Simulation summary

Formula & Space group & Functional & Remark & net magnetic moment [μB per formula unit] \\
\hline
NaGd$_{2}$O$_{2}$F$_{3}$ & R3m & DFT (PBE) & - & 0.00 \\
V$_{2}$Ti$_{2}$O$_{7}$ & Fd$\bar{3}$m & DFT (PBEsol) & another spin order may be lower & 3.89 \\
BiRuO$_{3}$ & Cc & r2SCAN meta-GGA & - & 1.0 \\
RuCoNi2 & R3m & DFT (PBEsol) & another spin order may be lower & 1.97 \\